First-principles data

Task: estimate the r2SCAN result for Ba2PtAu2 [C2/m].
Answer: energy above hull 40 meV/atom, cohesive energy 4.13 eV/atom, states at Fermi level 0.39 per eV per atom, unenhanced Sommerfeld coefficient 4.65 mJ/(mol K²), density 9.59 g/cm³ and formation energy with spin-orbit coupling -0.779 eV/atom

Q: What does r2SCAN give for Mn3Al [Fm-3m]?
A: The energy above hull is 26 meV/atom, the cohesive energy is 3.48 eV/atom, the states at Fermi level is 0.70 per eV per atom, the unenhanced Sommerfeld coefficient is 6.60 mJ/(mol K²) and the density is 5.42 g/cm³.

Task: estimate the r2SCAN result for Zr4GeN2S [P-6m2].
Answer: energy above hull 116 meV/atom, cohesive energy 6.44 eV/atom, states at Fermi level 0.52 per eV per atom, unenhanced Sommerfeld coefficient 9.92 mJ/(mol K²) and density 6.69 g/cm³

Task: estimate the r2SCAN result for MoCr2C [Cmcm].
Answer: energy above hull 162 meV/atom, cohesive energy 4.97 eV/atom, states at Fermi level 0.67 per eV per atom, unenhanced Sommerfeld coefficient 6.36 mJ/(mol K²) and density 8.41 g/cm³

Q: What does r2SCAN give for Rh4CuGe2 [R-3m]?
A: The energy above hull is 15 meV/atom, the cohesive energy is 5.18 eV/atom, the states at Fermi level is 0.45 per eV per atom, the unenhanced Sommerfeld coefficient is 7.42 mJ/(mol K²) and the density is 10.42 g/cm³.

Task: estimate the r2SCAN result for ScPd2Cu3 [C2/c].
Answer: energy above hull 101 meV/atom, cohesive energy 4.37 eV/atom, states at Fermi level 0.38 per eV per atom, unenhanced Sommerfeld coefficient 5.34 mJ/(mol K²) and density 8.83 g/cm³

Q: What does r2SCAN give for La2NiGa8 [P4/mmm]?
A: The energy above hull is 164 meV/atom, the cohesive energy is 3.65 eV/atom, the states at Fermi level is 0.40 per eV per atom, the unenhanced Sommerfeld coefficient is 10.4 mJ/(mol K²) and the density is 6.79 g/cm³.

Q: What does r2SCAN give for LaAl3 [P63/mmc]?
A: The energy above hull is 52 meV/atom, the cohesive energy is 4.11 eV/atom, the states at Fermi level is 0.47 per eV per atom, the unenhanced Sommerfeld coefficient is 4.44 mJ/(mol K²) and the density is 4.32 g/cm³.